Computed values

MgPt2 [C2/m, #12] | r²SCAN | single-crystal elastic constant C46 12.5 GPa
C6H6N2S [P21/c, #14] | r2SCAN+rVV10 | single-crystal elastic constant C46 1.7 GPa
Y(IO3)3 [P21/c] | r²SCAN | single-crystal elastic constant C44 22.8 GPa | single-crystal elastic constant C55 35.1 GPa | single-crystal elastic constant C66 18.5 GPa | single-crystal elastic constant C15 6.4 GPa | single-crystal elastic constant C25 1.1 GPa | single-crystal elastic constant C35 2.4 GPa
Y2Pt6Ga [C2/m, #12] | r²SCAN | single-crystal elastic constant C46 -0.3 GPa
Ba2SrMg9 [R-3m] | r²SCAN | single-crystal elastic constant C11 41.3 GPa | single-crystal elastic constant C12 17.7 GPa | single-crystal elastic constant C13 17.0 GPa | single-crystal elastic constant C33 49.6 GPa | single-crystal elastic constant C44 13.4 GPa | single-crystal elastic constant C14 -0.8 GPa
Rb3AlO3 [C2/m] | r²SCAN | single-crystal elastic constant C46 9.1 GPa
LaIr2Sb2 [P4/nmm] | r²SCAN | single-crystal elastic constant C11 185 GPa | single-crystal elastic constant C12 95.6 GPa | single-crystal elastic constant C13 130 GPa | single-crystal elastic constant C33 199 GPa | single-crystal elastic constant C44 35.6 GPa
ZnSiP [C2/m, #12] | r²SCAN | single-crystal elastic constant C11 182 GPa | single-crystal elastic constant C12 65.1 GPa | single-crystal elastic constant C13 10.3 GPa | single-crystal elastic constant C22 184 GPa | single-crystal elastic constant C23 12.4 GPa | single-crystal elastic constant C33 117 GPa
Mg7Rh2Sn2 [Immm, #71] | r²SCAN | single-crystal elastic constant C11 113 GPa | single-crystal elastic constant C12 46.4 GPa | single-crystal elastic constant C13 44.5 GPa | single-crystal elastic constant C22 115 GPa | single-crystal elastic constant C23 60.9 GPa | single-crystal elastic constant C33 71.1 GPa
TlNbF6 [Fm-3m, #225] | r²SCAN | single-crystal elastic constant C11 35.6 GPa | single-crystal elastic constant C12 4.6 GPa | single-crystal elastic constant C44 0.6 GPa
V2RuIr5 [Amm2, #38] | r²SCAN | single-crystal elastic constant C11 667 GPa | single-crystal elastic constant C12 187 GPa | single-crystal elastic constant C13 195 GPa | single-crystal elastic constant C22 644 GPa | single-crystal elastic constant C23 190 GPa | single-crystal elastic constant C33 624 GPa
ordered Sn0.5Ge0.5Se [Pmn21, #31] | r2SCAN+rVV10 | single-crystal elastic constant C44 21.6 GPa | single-crystal elastic constant C55 36.1 GPa | single-crystal elastic constant C66 18.1 GPa